Calculations on zirconium titanium palladium antimonide (Zr2TiPd4Sb4) in I-42m, #121 with r2SCAN meta-GGA yield a number of 5s electrons per antimony atom in filled states of 1.6, a mean energy of the filled antimony 5s states measured from the valence band edge of -9.71 eV, a number of 5p electrons per antimony atom in filled states of 3.7 and a mean energy of the filled antimony 5p states measured from the valence band edge of -2.99 eV.
Calculations on C16H10F6N2O2Pd in P-1, #2 with r²SCAN+rVV10 yield a number of 2p electrons per nitrogen atom in filled states of 3.6, a mean energy of the filled nitrogen 2p states measured from the valence band edge of -5.78 eV, a number of 1s electrons per hydrogen atom in filled states of 0.7, a mean energy of the filled hydrogen 1s states measured from the valence band edge of -6.54 eV, a number of 4d electrons per palladium atom in filled states of 8.6 and a mean energy of the filled palladium 4d states measured from the valence band edge of -2.14 eV.
Calculations on MnFeAl4 in P4/mmm with r2SCAN meta-GGA yield a number of 3d electrons per manganese atom in filled states of 5.9, a Mn 3d-band center vs. E_F (occupied states) of -2.50 eV, a number of 3d electrons per iron atom in filled states of 7.1, a Fe 3d-band center vs. E_F (occupied states) of -1.89 eV, a number of 3p electrons per aluminum atom in filled states of 2.3 and an Al 3p-band center vs. E_F (occupied states) of -4.29 eV.
Calculations on C42H18F8O4 in P-1 with r²SCAN+rVV10 yield a number of 2p electrons per carbon atom in filled states of 2.6, a mean energy of the filled carbon 2p states measured from the valence band edge of -5.53 eV, a number of 1s electrons per hydrogen atom in filled states of 0.7, a mean energy of the filled hydrogen 1s states measured from the valence band edge of -6.25 eV, a number of 2p electrons per oxygen atom in filled states of 4.5 and a mean energy of the filled oxygen 2p states measured from the valence band edge of -3.84 eV.
Calculations on MgTiPtGa intermetallic in F-43m, #216 with r2SCAN meta-GGA yield a number of 4p electrons per gallium atom in filled states of 2.9 and a Ga 4p-band center vs. E_F (occupied states) of -3.55 eV.
Calculations on C6H5O3PSn in Cc with r²SCAN+rVV10 yield a number of 5s electrons per tin atom in filled states of 1.7, a mean energy of the filled tin 5s states measured from the valence band edge of -3.00 eV, a number of 5p electrons per tin atom in filled states of 1.1, a mean energy of the filled tin 5p states measured from the valence band edge of -2.82 eV, a number of 1s electrons per hydrogen atom in filled states of 0.7 and a mean energy of the filled hydrogen 1s states measured from the valence band edge of -5.45 eV.
With r2SCAN meta-GGA, we obtain for calcium zinc germanide (Ca4Zn3Ge) in R-3m, #166 a number of 3d electrons per zinc atom in filled states of 10, a Zn 3d-band center vs. E_F (occupied states) of -7.24 eV, a number of 4s electrons per germanium atom in filled states of 1.8, a Ge 4s-band center vs. E_F (occupied states) of -8.03 eV, a number of 4p electrons per germanium atom in filled states of 4.2 and a Ge 4p-band center vs. E_F (occupied states) of -1.65 eV.
Calculations on yttrium nickel arsenide (Y2NiAs2) in P63/mmc, #194 with r2SCAN meta-GGA yield a number of 4d electrons per yttrium atom in filled states of 2.0, a number of 3d electrons per nickel atom in filled states of 9.0, a Ni 3d-band center vs. E_F (occupied states) of -1.66 eV, a number of 4s electrons per arsenic atom in filled states of 1.5, an As 4s-band center vs. E_F (occupied states) of -11.22 eV and a number of 4p electrons per arsenic atom in filled states of 4.0.
Calculations on YRhPtSi2 in P4/nmm with r2SCAN meta-GGA yield a number of 3p electrons per silicon atom in filled states of 2.8 and a Si 3p-band center vs. E_F (occupied states) of -4.23 eV.
Calculations on potassium beryllium fluoride (K3BeF5) in I4/mcm, #140 with r2SCAN meta-GGA yield a number of 3p electrons per potassium atom in filled states of 6.0, a mean energy of the filled potassium 3p states measured from the valence band edge of -9.98 eV, a number of 2p electrons per fluorine atom in filled states of 5.7 and a mean energy of the filled fluorine 2p states measured from the valence band edge of -1.64 eV.
With r2SCAN meta-GGA, we obtain for Ba2Ag2Ga3 intermetallic in C2/m, #12 a number of 4p electrons per gallium atom in filled states of 2.6 and a Ga 4p-band center vs. E_F (occupied states) of -2.41 eV.
Calculations on Ti2Pd9Bi intermetallic in P4/mmm, #123 with r2SCAN meta-GGA yield a number of 6p electrons per bismuth atom in filled states of 3.1 and a Bi 6p-band center vs. E_F (occupied states) of -4.47 eV.
Calculations on SrPt2Si2 in P4/nmm with r2SCAN meta-GGA yield a number of 5d electrons per platinum atom in filled states of 9.0, a Pt 5d-band center vs. E_F (occupied states) of -4.14 eV, a number of 3p electrons per silicon atom in filled states of 3.0 and a Si 3p-band center vs. E_F (occupied states) of -3.80 eV.
With r2SCAN meta-GGA, we obtain for calcium nickel palladium silicide (CaNiPdSi2) in I-4m2, #119 a number of 3d electrons per nickel atom in filled states of 8.9, a Ni 3d-band center vs. E_F (occupied states) of -2.09 eV, a number of 4d electrons per palladium atom in filled states of 9.3, a Pd 4d-band center vs. E_F (occupied states) of -4.29 eV, a number of 3p electrons per silicon atom in filled states of 3.2 and a Si 3p-band center vs. E_F (occupied states) of -3.44 eV.
Calculations on cesium barium lead antimonide (Cs2BaPbSb2) in Pmc21, #26 with r²SCAN+rVV10 yield a number of 6p electrons per lead atom in filled states of 2.5, a number of 5s electrons per antimony atom in filled states of 1.7, a mean energy of the filled antimony 5s states measured from the valence band edge of -8.17 eV, a number of 5p electrons per antimony atom in filled states of 4.3 and a mean energy of the filled antimony 5p states measured from the valence band edge of -1.32 eV.
Calculations on Ag5Au3 in I-4m2 with r2SCAN meta-GGA yield a number of 4d electrons per silver atom in filled states of 9.9, an Ag 4d-band center vs. E_F (occupied states) of -4.68 eV, a number of 5d electrons per gold atom in filled states of 9.8 and an Au 5d-band center vs. E_F (occupied states) of -4.30 eV.